Calculations on SnNaKF6 (Pna21, #33) with r2SCAN meta-GGA yield a cell volume V of 571.0 Å³ and a number of formula units Z of 4. With r2SCAN meta-GGA, we obtain for Li5O3H (Cm, #8) a cell volume V of 146.0 Å³ and a number of formula units Z of 2. Calculations on Mo2VS4 (C2/m, #12) with r2SCAN meta-GGA yield a cell volume V of 231.4 Å³ and a number of formula units Z of 2. Calculations on ordered Ge0.25Si0.75 (P3m1, #156) with GFN1-xTB (tight binding) yield a cell volume V of 90.23 Å³ and a number of atoms in the cell of 4. With rigid-ion Morse (force field), we obtain for ZrGeSi2O8 (P3, #143) a cell volume V of 243.8 Å³, a number of atoms in the cell of 12 and a volume per atom of 20.32 Å³. Calculations on Al72AsO72N23 (P3m1, #156) with r2SCAN meta-GGA yield a cell volume V of 1539 Å³, a number of atoms in the cell of 168 and a volume per atom of 9.160 Å³. Calculations on BiSnCu2 (P-6m2, #187) with r2SCAN meta-GGA yield a cell volume V (Z = 1) of 80.38 Å³. With SevenNet-l3i5 (machine-learned potential), we obtain for FeIrMn6N2 (Fm-3m, #225) a cell volume V (40 atoms) of 456.9 Å³. With LAK, we obtain for B6O (R-3m, #166) a cell volume V (hexagonal axes, 42 atoms) of 310.4 Å³ and a volume per atom of 7.390 Å³. With r2SCAN meta-GGA, we obtain for Zn2Ag3La (P63/mmc, #194) a cell volume V of 243.3 Å³, a number of atoms in the cell of 12 and a volume per atom of 20.28 Å³. With HSE06 hybrid DFT, we obtain for TaNb3AsBi3 (Pmm2) a cell volume V (8 atoms) of 169.8 Å³. Calculations on Rb2FeO4 (P-3m1) with r²SCAN+U yield a cell volume V of 267.7 Å³ and a number of atoms in the cell of 14.